We ran DFT-PBEsol on magnesium mercury sulfide (Mg₂Hg₃S₅) (I-4m2, tetragonal) and found that its median of the energy distribution of optical transitions is 4.643 eV.

When lithium telluride (Li₃Te₂) (P4/nmm, tetragonal) is calculated with DFT (r2SCAN), the volumetric mass density is 3.87 g cm⁻³, the energy above the lowest-energy combination of other phases is 118 meV/atom, the cohesive energy is 2.81 eV per atom and the DOS at EF is 0.10 per eV per atom.

We ran hybrid DFT (HSE06) on Va(H) in LiCl·H₂O (Cmcm, orthorhombic) and found that its ε(1+/1−) − Ev is 1.84 eV and its Ec − ε(1+/1−) is 5.10 eV.

We ran DFT (r2SCAN) on protactinium plutonium oxide (PaPuO₄) (I4₁/amd, tetragonal) and found that its me* is 3.10 m_0.

We ran DFT (r2SCAN) on intermetallic Ca₃PdSn₃ (C2/m, monoclinic) and found that its shortest Pd–Sn bond length is 2.69 Å, its dNN(Sn–Sn) is 2.89 Å and its shortest Ca–Sn bond length is 3.20 Å.

When KYMg₄Se₄S₂ (P-3m1, trigonal) is calculated with DFT (r2SCAN), the volumetric mass density is 3.22 g cm⁻³, the energy above the lowest-energy combination of other phases is 35 meV/atom and the cohesive energy is 4.02 eV per atom.

When the (110) face of magnesium cadmium zinc sulfide (Mg₂CdZnS₄) (I-42m, tetragonal) (CdZnS₂ termination above S, from the bulk band edges) is calculated with DFT (r2SCAN), the surface ionization potential is 6.83 eV.

When intermetallic Zr₂FeRu (P4/mmm, tetragonal) is calculated with DFT (r2SCAN), the antiferromagnetic-to-paramagnetic transition temperature is 462 K, the TMF is 617 K, the Weiss temperature θW is 537 K and the velocity of the slowest spin waves is 13 km/s.